According to DFT (r2SCAN), Cd1 Mg1 S4 Zn2 [I-42m, no. 121] (remark: signs depend on the cell's orientation) has an ionic Pockels tensor component r63^ion of -0.57 pm/V and an ionic Pockels tensor component r41^ion of -0.42 pm/V.

According to r²SCAN and r²SCAN+rVV10, K3AsS3 [P213] (remark: signs depend on the cell's orientation) has an ionic Pockels tensor component r41^ion of 0.35 pm/V.

According to DFT (r2SCAN), half-Heusler HfNiSn (remark: signs depend on the cell's orientation) has an ionic Pockels tensor component r41^ion of -0.57 pm/V.

At the r²SCAN and r²SCAN+rVV10 level, Al2 Ga1 Sb3 [Cc, no. 9] (remark: signs depend on the cell's orientation) shows an ionic Pockels tensor component r33^ion of 0.75 pm/V, an ionic Pockels tensor component r21^ion of 0.53 pm/V, an ionic Pockels tensor component r62^ion of 0.53 pm/V, an ionic Pockels tensor component r11^ion of -0.54 pm/V, an ionic Pockels tensor component r51^ion of -0.38 pm/V and an ionic Pockels tensor component r42^ion of -0.38 pm/V.

At the r²SCAN and r²SCAN+rVV10 level, Cu3 Se1 Ta1 Te3 [R3m, no. 160] (remark: signs depend on the cell's orientation) shows an ionic Pockels tensor component r22^ion of 0.26 pm/V, an ionic Pockels tensor component r33^ion of -0.36 pm/V, an ionic Pockels tensor component r51^ion of 0.03 pm/V and an ionic Pockels tensor component r13^ion of 0.26 pm/V.

According to DFT (r2SCAN), benitoite-type BaTiGe3O9 (remark: signs depend on the cell's orientation) has an ionic Pockels tensor component r22^ion of -1.30 pm/V.

At the DFT (r2SCAN) level, ZrTi2O6 [Cm] (remark: signs depend on the cell's orientation) shows an ionic Pockels tensor component r42^ion of 8.36 pm/V, an ionic Pockels tensor component r11^ion of 5.04 pm/V, an ionic Pockels tensor component r23^ion of 4.33 pm/V, an ionic Pockels tensor component r33^ion of 4.87 pm/V, an ionic Pockels tensor component r31^ion of 2.31 pm/V and an ionic Pockels tensor component r62^ion of 1.89 pm/V.

At the r²SCAN and r²SCAN+rVV10 level, CsErSiS4 [P212121] (remark: signs depend on the cell's orientation) shows an ionic Pockels tensor component r52^ion of 0.55 pm/V, an ionic Pockels tensor component r63^ion of 0.17 pm/V and an ionic Pockels tensor component r41^ion of 0.07 pm/V.